According to DFT-PBEsol, cubic Ga₄Sb₃P in P4̄3m has an empirically estimated Vickers hardness of 5.153 GPa, a longitudinal acoustic velocity (polycrystalline average) of 4.392 km s⁻¹, an aggregate shear-wave velocity VS of 2.527 km s⁻¹ and a θD from elastic constants of 281.2 K.
According to DFT-PBEsol, trigonal Al₅BN₆ in P31m has an empirically estimated Vickers hardness of 20.30 GPa, a longitudinal acoustic velocity (polycrystalline average) of 11.01 km s⁻¹, an aggregate shear-wave velocity VS of 6.372 km s⁻¹ and a θD from elastic constants of 990.7 K.
According to PET-OMAD-S (machine-learned potential), zinc blende BP in F4̄3m has an empirically estimated Vickers hardness of 20.15 GPa, a longitudinal acoustic velocity (polycrystalline average) of 10.59 km s⁻¹, an aggregate shear-wave velocity VS of 6.662 km s⁻¹ and a θD from elastic constants of 966.3 K. In the lab, it shows a microindentation hardness of 37 GPa (sphalerite (L.T.)) and a Debye temperature of 975 K (adamantine, single crystal).
At the PET-OMAD-S (machine-learned potential) level, zinc-blende GaSb in F-43m shows an empirically estimated Vickers hardness of 3.973 GPa, a longitudinal acoustic velocity (polycrystalline average) of 3.861 km s⁻¹, an aggregate shear-wave velocity VS of 2.172 km s⁻¹ and a θD from elastic constants of 235.5 K. In the lab, GaSb (F-43m) shows a Knoop hardness of 450 kgf/mm² (25 g load, orientation-dependent), a longitudinal speed of sound of 4.3 km/s, a transverse speed of sound of 2.52 km/s and a Debye temperature of 265 K (bulk value).
According to GFN1-xTB (tight binding), cubic In₄P₃Sb in P4̄3m has an empirically estimated Vickers hardness of 2.358 GPa, a longitudinal acoustic velocity (polycrystalline average) of 4.096 km s⁻¹, an aggregate shear-wave velocity VS of 1.775 km s⁻¹ and a θD from elastic constants of 196.1 K.
According to PET-OMAD-S (machine-learned potential), cubic BAs has an empirically estimated Vickers hardness of 16.27 GPa, a longitudinal acoustic velocity (polycrystalline average) of 7.290 km s⁻¹, an aggregate shear-wave velocity VS of 4.542 km s⁻¹ and a θD from elastic constants of 623.8 K. When BAs (F-43m) is measured, the microindentation hardness is 19 GPa (sphalerite, approximate value) and the Debye temperature is 800 K (zincblende).
At the DFT-PBEsol level, cubic Al₄SbAs₃ in P4̄3m shows an empirically estimated Vickers hardness of 5.426 GPa, a longitudinal acoustic velocity (polycrystalline average) of 5.444 km s⁻¹, an aggregate shear-wave velocity VS of 3.051 km s⁻¹ and a θD from elastic constants of 348.4 K.